DFT-r2SCAN gives anti-Ruddlesden–Popper Ca₄As₂O a unit-cell volume of 316.4 Å³, a number of atoms in the cell of 14 and a volume per atom of 22.60 Å³.

DFT-r2SCAN gives fluorite-type PtSn₂ a conventional cell volume (Z = 4) of 272.2 Å³.

DFT-PBE gives Ge1 Si3 Ta1 Ti3 [#6] a unit cell volume (Z = 1) of 122.7 Å³ and a volume per atom of 15.34 Å³.

DFT-r2SCAN gives In3 Sc4 Sn1 [#51] a unit cell volume (16 atoms) of 357.8 Å³.

DFT-r2SCAN gives Ga3 Mg7 [#186] a volume of the conventional unit cell (Z = 2) of 419.2 Å³ and a volume per atom of 20.96 Å³.

rVV10 predicts that ordered ZrS₀.₅SeTe₀.₅ [#6] has a cell volume (6 atoms) of 162.8 Å³.

DFT-r2SCAN predicts that KNa3Nb4O12 [Im-3m] has a unit cell volume of 496.5 Å³ and a number of atoms in the cell of 40.

DFT-PBE predicts that S1 Se1 Zn2 [#31] has a cell volume V of 174.6 Å³, a number of formula units Z of 2 and a volume per atom of 21.83 Å³.